DFT results

* CS2 [Pnma]: MACE-MPA-0+D3(BJ) (machine-learned potential) (remark: doubtful: it relaxed to a cell whose proportions differ from the given one's by over 8%) cell volume 304.2 Å³, number of formula units Z 4